{"compound": "Mg₂In₂Se₅", "space_group": "P3̄m1", "system": "Se self-interstitial, in the growth that favours it most", "method": "r²SCAN+rVV10 with HSE06 band edges", "formation energy with Fermi level at valence band top (charge +2) [eV]": 0.48, "formation energy with Fermi level at valence band top (charge +1) [eV]": 0.91, "formation energy with Fermi level at valence band top (charge 0) [eV]": 1.42, "formation energy with Fermi level at valence band top (charge -2) [eV]": 5.24}
{"compound": "Al₃BC₃", "space_group": "P6₃cm", "system": "B on the Al site, site 4b at 1/3 2/3 0.03, in the growth that favours it most", "method": "r²SCAN with HSE06 band edges", "formation energy with Fermi level at valence band top (charge +2) [eV]": 2.48, "formation energy with Fermi level at valence band top (charge +1) [eV]": 1.95, "formation energy with Fermi level at valence band top (charge 0) [eV]": 1.67}
{"compound": "4BS (Pb₅O₄(SO₄))", "system": "O self-interstitial, in the growth that favours it most", "method": "r²SCAN with HSE06 band edges", "remark": "further charges may be stable", "formation energy with Fermi level at valence band top (charge +2) [eV]": 0.30, "formation energy with Fermi level at valence band top (charge +1) [eV]": 1.01, "formation energy with Fermi level at valence band top (charge 0) [eV]": 1.73, "formation energy with Fermi level at valence band top (charge -1) [eV]": 3.23, "formation energy with Fermi level at valence band top (charge -2) [eV]": 4.85}
{"compound": "InBr3", "space_group": "R-3", "system": "Al on In's site, in the growth that favours it most", "method": "r²SCAN+rVV10 with HSE06 band edges", "remark": "further charges may be stable", "formation energy with Fermi level at valence band top (charge 0) [eV]": 0.07}
{"compound": "CdInAsS", "space_group": "R3m", "system": "Ni on In's site, in the growth that favours it most", "method": "r²SCAN+rVV10 with HSE06 band edges", "formation energy with Fermi level at valence band top (charge +1) [eV]": 1.91, "formation energy with Fermi level at valence band top (charge 0) [eV]": 1.78, "formation energy with Fermi level at valence band top (charge -1) [eV]": 2.22, "formation energy with Fermi level at valence band top (charge -2) [eV]": 3.62}
{"compound": "In6TeO12", "space_group": "R-3", "system": "interstitial Te, in the growth that favours it most", "method": "r²SCAN with HSE06 band edges", "remark": "further charges may be stable", "formation energy with Fermi level at valence band top (charge +2) [eV]": 1.59}
{"compound": "Cs2I4O11", "space_group": "P21/c", "system": "O vacancy, site 4e at 0.4 0.03 0.61, in equilibrium with the phases into which the crystal would decompose", "method": "r²SCAN with HSE06 band edges", "remark": "further charges may be stable", "formation energy with Fermi level at valence band top (charge +2) [eV]": -2.12, "formation energy with Fermi level at valence band top (charge +1) [eV]": 0.12, "formation energy with Fermi level at valence band top (charge 0) [eV]": 1.68}
{"compound": "ordered Ga₀.₂Al₀.₈Sb", "space_group": "Imm2", "system": "Sb on the Ga site, in the growth that favours it most", "method": "r²SCAN+rVV10 with HSE06 band edges", "formation energy with Fermi level at valence band top (charge +2) [eV]": 0.36, "formation energy with Fermi level at valence band top (charge +1) [eV]": 0.78, "formation energy with Fermi level at valence band top (charge 0) [eV]": 1.62, "formation energy with Fermi level at valence band top (charge -1) [eV]": 3.49, "formation energy with Fermi level at valence band top (charge -2) [eV]": 4.67}
{"compound": "LiC2O2", "space_group": "C2/m", "system": "S on O's site, site 4h at 0 0.26 0.5, in the growth that favours it most", "method": "r²SCAN with HSE06 band edges", "formation energy with Fermi level at valence band top (charge 0) [eV]": 0.84, "formation energy with Fermi level at valence band top (charge -1) [eV]": 4.66}
{"compound": "Hf₃O₃N₂", "space_group": "Cm", "system": "S substituting for N, site 2a at 0.82 0 0.06, in the growth that favours it most", "method": "r²SCAN with HSE06 band edges", "formation energy with Fermi level at valence band top (charge 0) [eV]": 2.77, "formation energy with Fermi level at valence band top (charge -1) [eV]": 6.72, "formation energy with Fermi level at valence band top (charge -2) [eV]": 10.91, "formation energy with Fermi level at valence band top (charge -3) [eV]": 15.45}
{"compound": "LaZnPO", "space_group": "P4/nmm", "system": "C substituting for P, in the growth that favours it most", "method": "r²SCAN with HSE06 band edges", "remark": "further charges may be stable", "formation energy with Fermi level at valence band top (charge 0) [eV]": 2.88, "formation energy with Fermi level at valence band top (charge -1) [eV]": 3.35}
{"compound": "MgAl₂S₄", "space_group": "R3̄m", "system": "S vacancy defect, site 6c at 0 0 0.3, in the growth that favours it most", "method": "r²SCAN+rVV10 with HSE06 band edges", "remark": "further charges may be stable", "formation energy with Fermi level at valence band top (charge +2) [eV]": -1.54, "formation energy with Fermi level at valence band top (charge +1) [eV]": -0.19, "formation energy with Fermi level at valence band top (charge 0) [eV]": 1.14}
{"compound": "NaAlSiO4", "space_group": "Pca21", "system": "P on Si's site, site 4a at 0.03 0.44 0.62, in the growth that favours it most", "method": "r²SCAN with HSE06 band edges", "remark": "further charges may be stable", "formation energy with Fermi level at valence band top (charge +1) [eV]": -3.56, "formation energy with Fermi level at valence band top (charge -1) [eV]": 8.05}
{"compound": "AgCuAl₂Te₄", "space_group": "I4̄2m", "system": "Te vacancy defect, in the growth that favours it most", "method": "r²SCAN+rVV10 with HSE06 band edges", "formation energy with Fermi level at valence band top (charge +2) [eV]": 2.37, "formation energy with Fermi level at valence band top (charge +1) [eV]": 3.04, "formation energy with Fermi level at valence band top (charge 0) [eV]": 2.14, "formation energy with Fermi level at valence band top (charge -2) [eV]": 4.76, "formation energy with Fermi level at valence band top (charge -3) [eV]": 6.72}
{"compound": "ordered Mg₀.₂₅Zn₀.₇₅O", "space_group": "Pmn2₁", "system": "Li substituting for Zn, site 4b at 0.25 0.33 0.5, in the growth that favours it most", "method": "r²SCAN with HSE06 band edges", "remark": "further charges may be stable", "formation energy with Fermi level at valence band top (charge +1) [eV]": 2.40, "formation energy with Fermi level at valence band top (charge 0) [eV]": 1.63, "formation energy with Fermi level at valence band top (charge -1) [eV]": 2.44}
{"compound": "ZnSnP14", "space_group": "Pnma", "system": "S on P's site, site 8d at 0.14 0.05 0.12, in the growth that favours it most", "method": "r²SCAN with HSE06 band edges", "formation energy with Fermi level at valence band top (charge +1) [eV]": 0.03, "formation energy with Fermi level at valence band top (charge 0) [eV]": 1.38, "formation energy with Fermi level at valence band top (charge -1) [eV]": 2.85}
{"compound": "Hf₃SiO₈", "space_group": "I4̄2m", "system": "Si self-interstitial, in the growth that favours it most", "method": "r²SCAN with HSE06 band edges", "formation energy with Fermi level at valence band top (charge -2) [eV]": 16.23, "formation energy with Fermi level at valence band top (charge -3) [eV]": 22.32, "formation energy with Fermi level at valence band top (charge -4) [eV]": 28.87}
{"compound": "IrSbS", "space_group": "Pbca", "system": "As substituting for S, in the growth that favours it most", "method": "r²SCAN with HSE06 band edges", "formation energy with Fermi level at valence band top (charge -1) [eV]": 1.62}
{"compound": "C₃H₁₂NNaO₈P₂", "space_group": "P1̄", "system": "N vacancy defect, in equilibrium with the phases into which the crystal would decompose", "method": "r²SCAN+rVV10 with HSE06 band edges", "remark": "further charges may be stable", "formation energy with Fermi level at valence band top (charge -1) [eV]": 3.56}
{"compound": "Lu5GaS9", "space_group": "P-1", "system": "Zr on Lu's site, site 2i at 0.36 0.16 0.77, in the growth that favours it most", "method": "r²SCAN with HSE06 band edges", "remark": "further charges may be stable", "formation energy with Fermi level at valence band top (charge +1) [eV]": -1.50, "formation energy with Fermi level at valence band top (charge 0) [eV]": 0.60, "formation energy with Fermi level at valence band top (charge -1) [eV]": 3.46, "formation energy with Fermi level at valence band top (charge -2) [eV]": 6.60}
{"compound": "wurtzite-derived Mg₂PN₃", "system": "Sc substituting for Mg, in the growth that favours it most", "method": "r²SCAN with HSE06 band edges", "formation energy with Fermi level at valence band top (charge -2) [eV]": 11.71}
{"compound": "YCuTeS", "space_group": "P2₁/c", "system": "Cu vacancy defect, in the growth that favours it most", "method": "r²SCAN with HSE06 band edges", "formation energy with Fermi level at valence band top (charge 0) [eV]": 0.64, "formation energy with Fermi level at valence band top (charge -1) [eV]": 0.65}
{"compound": "orthorhombic-I ZrO₂", "space_group": "Pbca", "system": "Zr vacancy defect, in the growth that favours it most", "method": "r²SCAN with HSE06 band edges", "remark": "further charges may be stable", "formation energy with Fermi level at valence band top (charge +2) [eV]": 4.44, "formation energy with Fermi level at valence band top (charge +1) [eV]": 5.52, "formation energy with Fermi level at valence band top (charge 0) [eV]": 6.78, "formation energy with Fermi level at valence band top (charge -1) [eV]": 8.25, "formation energy with Fermi level at valence band top (charge -2) [eV]": 10.22, "formation energy with Fermi level at valence band top (charge -4) [eV]": 13.92}
{"compound": "Ba₂CaC₆O₆N₆", "space_group": "R3̄", "system": "La substituting for Ca, in equilibrium with the phases into which the crystal would decompose", "method": "r²SCAN with HSE06 band edges", "remark": "further charges may be stable", "formation energy with Fermi level at valence band top (charge +1) [eV]": -2.56, "formation energy with Fermi level at valence band top (charge 0) [eV]": 2.42, "formation energy with Fermi level at valence band top (charge -1) [eV]": 7.33, "formation energy with Fermi level at valence band top (charge -2) [eV]": 12.97, "formation energy with Fermi level at valence band top (charge -3) [eV]": 18.70}